Computed values

Sc2RuZn3 in R-3m, No. 166 | isotropic Eliashberg theory in PBEsol | isotropic Migdal–Eliashberg critical temperature: 0.3 K
YIrC in P213, No. 198 | isotropic Eliashberg theory in PBEsol | isotropic Migdal–Eliashberg critical temperature: 1.4 K
antiperovskite Ni3CdN | isotropic Eliashberg theory in PBEsol | isotropic Migdal–Eliashberg critical temperature: 6.8 K
Mo4ReP5 in P-6m2, No. 187 | isotropic Eliashberg theory in r2SCAN | isotropic Migdal–Eliashberg critical temperature: 0.5 K